| crystal | space group | system | experiment | method | remark | result |
|---|---|---|---|---|---|---|
| BeO(10-10) (P63mc) with a Cu(100) (Fm-3m) overlayer | - | - | - | r2SCAN+rVV10 | - | shortest distance across 2.13 Å; interface dipole 0.677 eV |
| cesium thallium vanadium bromide Cs2TlVBr6 | Fm-3m | - | - | r2SCAN+U+rVV10 | - | distance to the next valence band of its spin 0.00 eV |
| ordered InSe0.5S0.5 | P4/nmm | 2/2 SL | - | HSE12s | - | calculated band gap 0.00 eV |
| KHfON | Pca21 | - | - | r2SCAN | - | electron density of states mass 0.90 m_e; effective density of conduction states at 300 K 2.1e+19 per cm³; distance to the next conduction band 0.00 eV; hole mass 4.0 m_e; hole density of states mass 5.4 m_e; effective density of valence states at 300 K 3.2e+20 per cm³ |
| NiV(BO3)2 | P-1 | T = 600 K | - | r2SCAN+U | - | cubic forces at classical thermal displacements percent of harmonic 18; four phonon percent of heat carrying phonons scattering 8; tunnelling percent of conductivity 9 |
| I4/mmm Sr2TiO4(001) on I41/amd TiO2(112) | - | - | - | r2SCAN+rVV10 | - | work of separation 0.804 J/m²; shortest distance across 2.47 Å; interface dipole -1.34 eV |
| CuAlS2 | P42/m | - | CuAlS2 (I-42d): electron mass 0.12 m_e (single crystal, exciton reflectivity analysis) | SCAN | - | mean electron mass 0.58 electron masses |
| Sc3Se2S2 | C2/m | under biaxial strain of +1% in the (001) plane | - | r2SCAN | - | density of states within about 0.2 eV of the Fermi level 0.301 states/eV per atom; energy relative to the unstrained cell 2.051 meV/atom; mean in-plane stress, positive in tension 1.491 GPa |
| Hf2ZrRu3 intermetallic | P4/mmm | - | - | r2SCAN | - | calculated band gap 0.00 eV |
| olivine-type NaLuSiO4 | - | T = 300 K | - | r2SCAN | - | median free path (heat carriers) 45 nm; median speed (heat carriers) 2.9 km/s; median lifetime (heat carriers) 16 ps |
| barium terbium sulfide BaTb2S4 | Pnma | (100) surface, terminated by Ba over S, from the bulk band edges | - | HSE06 | 4f levels left out | surface ionization energy 4.85 eV |
| BaAgSF | P4/nmm | O-for-F substitution | - | r2SCAN with HSE06 band edges | further charges may be stable | zero phonon line (electron capture at charge 0) 2.25 eV |
| nickel tin antimonide Ni2SnSb | R-3m | keeping the Au2SnSb lattice | - | PBEsol | - | lowest optical phonon at the zone centre (negative if imaginary) -75.57 cm⁻¹ |
| cubic BP | - | B 1s core level | - | HSE06 | - | binding energy from the valence band top 187.48 eV |
| hafnium boride Hf3B4 | Immm | (001) surface, terminated by Hf over B | - | r2SCAN | - | tensile surface stress averaged over directions 4.7 N/m |
| BaRhPt2In4 intermetallic | R-3m | - | - | r2SCAN | - | permittivity at 633 nm (ε1) -4.5; permittivity at 633 nm (ε2) 13 |